DFT results

1. RbSrNbO4 [No. 19]: r²SCAN unit cell volume (Z = 4) 485.2 Å³
2. C14H20AuF12N2O2 [P2/c]: SevenNet-l3i5+D3(BJ) (machine-learned potential) unit cell volume (Z = 2) 985.3 Å³
3. elpasolite Rb2KFeF6: r2SCAN+U unit cell volume (Z = 4) 698.4 Å³
4. TiPtGe2 [No. 31]: PBEsol unit cell volume (8 atoms) 129.6 Å³, volume per atom 16.21 Å³
5. CdAlAsS [No. 160]: PET-OMAD-S (machine-learned potential) unit cell volume (hexagonal axes, Z = 3) 282.6 Å³
6. Nb4GePN2 [P-6m2]: PET-OMat-S (machine-learned potential) unit cell volume (8 atoms) 112.1 Å³, volume per atom 14.01 Å³
7. BaSrPbF6 [No. 44]: r²SCAN unit cell volume (Z = 2) 318.8 Å³
8. TiRhCu [C2/c]: r²SCAN unit cell volume 166.0 Å³, number of atoms in the cell 12
9. NbNi2 [No. 227]: PBEsol unit cell volume (24 atoms) 300.9 Å³
10. Cu2SiO4 [No. 121]: r²SCAN (remark: not the ground state) unit cell volume (Z = 2) 160.0 Å³, volume per atom 11.43 Å³
11. La2ZnPtO6 [R-3]: PBEsol unit cell volume (hexagonal axes, 30 atoms) 369.3 Å³, volume per atom 12.31 Å³
12. Al2Se3 [I41md]: r²SCAN unit cell volume 555.9 Å³, number of atoms in the cell 20, volume per atom 27.79 Å³
13. Cs2ThAs2 [Ibam]: r2SCAN+rVV10 unit cell volume 906.2 Å³, number of atoms in the cell 20
14. CdAlInS4 [No. 82]: N12-SX unit cell volume 348.4 Å³, number of formula units Z 2
15. PbAl2O4 (lead aluminate) [No. 1]: PBE unit cell volume (7 atoms) 109.8 Å³
16. antiperovskite CdCNi3: PBEsol unit cell volume 55.15 Å³, number of atoms in the cell 5, volume per atom 11.03 Å³
17. KAlTe2 [No. 140]: r²SCAN unit cell volume (16 atoms) 523.7 Å³
18. Sb2TiAlO6 [Pmm2]: PBEsol unit cell volume (10 atoms) 121.1 Å³
19. zinc-blende tin carbide [No. 216]: PBEsol unit cell volume 127.6 Å³, number of atoms in the cell 8, volume per atom 15.95 Å³
20. Ti3Sn [No. 63]: LDA unit cell volume (Z = 4) 271.0 Å³
21. C14 YMg2 [No. 194]: PBEsol unit cell volume (12 atoms) 303.6 Å³
22. Ta2MoN5 [No. 62]: r²SCAN unit cell volume (Z = 4) 310.7 Å³, volume per atom 9.710 Å³
23. URh2Ge2 [No. 139]: r²SCAN unit cell volume 176.7 Å³, number of atoms in the cell 10, volume per atom 17.67 Å³
24. BaSrZn2O4 [No. 31]: LDA unit cell volume 222.4 Å³, number of formula units Z 2